DFT results

According to DFT-PBE, rhombohedral ScLa₂InO₆ in #146 has a unit cell volume (hexagonal axes) of 428.6 Å³ and a number of formula units Z of 3.

According to PET-OMat-S (machine-learned potential), monoclinic Hg₃Zn₃SeS₃Te₂ in #8 has a unit cell volume (Z = 2) of 651.9 Å³.

At the PBEsol+U level, rhombohedral ScGaZnO₄ in #160 shows a unit cell volume (hexagonal axes) of 236.1 Å³ and a number of formula units Z of 3.

According to r2SCAN+rVV10, monoclinic BiBeCl₅ in #15 has a unit cell volume of 1472 Å³ and a number of atoms in the cell of 56.

According to DFT-PBEsol, orthorhombic Cu₂ZnSnSe₂Te₂ in #42 has a unit cell volume of 810.1 Å³, a number of formula units Z of 4 and a volume per atom of 25.32 Å³.

According to hybrid DFT (HSE06), monoclinic Mg₄SSe₂Te in #5 has a unit cell volume of 1293 Å³ and a number of formula units Z of 6.

According to DFT (r2SCAN), tetragonal PtAu in #123 has a unit cell volume of 32.77 Å³, a number of formula units Z of 1 and a volume per atom of 16.39 Å³.

At the DFT (LDA) level, trigonal Fe₂Ni in #164 shows a unit cell volume of 31.26 Å³ and a number of formula units Z of 1.

At the DFT-PBEsol level, trigonal BaVSbO₆ in #149 shows a unit cell volume (9 atoms) of 133.1 Å³.

At the optPBE-vdW level, cubic Ca₂YAuO₆ in #225 shows a unit cell volume of 562.8 Å³, a number of formula units Z of 4 and a volume per atom of 14.07 Å³.

According to r2SCAN+rVV10, orthorhombic Sr₂Rh₃Bi₄ in #69 has a unit cell volume of 909.7 Å³ and a number of formula units Z of 4.

According to rev-vdW-DF2, rhombohedral Tl₂TaNb₂S₆ in #155 has a unit cell volume (hexagonal axes, Z = 3) of 713.8 Å³.

According to WC, NbRh3 in Pm-3m has a unit cell volume (Z = 1) of 57.51 Å³.

According to DFT-PBEsol, trigonal Y₂LuCd₃ in #164 has a unit cell volume of 147.7 Å³, a number of formula units Z of 1 and a volume per atom of 24.61 Å³.

At the DFT (r2SCAN) level, orthorhombic Pd₈In₂Ge in #71 shows a unit cell volume of 356.2 Å³ and a number of formula units Z of 2.

According to r2SCAN+SOC, V4C2SSe in P-6m2 has a unit cell volume of 93.76 Å³ and a number of formula units Z of 1.

At the SG4 level, Ba6SiGeO2 in I-42m shows a unit cell volume of 591.1 Å³ and a number of atoms in the cell of 20.

According to DFT (r2SCAN), orthorhombic YSc₅Ni₆ in #65 has a unit cell volume (24 atoms) of 388.1 Å³.

At the DFT (r2SCAN) level, Gd3Ni2 in R-3 shows a unit cell volume (hexagonal axes) of 1028 Å³ and a number of atoms in the cell of 45.

At the r2SCAN+rVV10 level, rhombohedral YOCl in #166 shows a unit cell volume (hexagonal axes) of 345.1 Å³ and a number of atoms in the cell of 18.

According to PET-OMat-S (machine-learned potential), Hf4FeNi in P4/mmm has a unit cell volume of 106.5 Å³ and a number of atoms in the cell of 6.

According to r2SCAN+rVV10, tetragonal ZnSe in #136 has a unit cell volume (Z = 4) of 188.6 Å³.

According to DFT (r2SCAN), hexagonal ScHfFe₄ in #186 has a unit cell volume of 174.6 Å³ and a number of formula units Z of 2.

According to MACE-MPA-0 (machine-learned potential), L12 Fe3Pt in Pm-3m has a unit cell volume (Z = 1) of 52.34 Å³.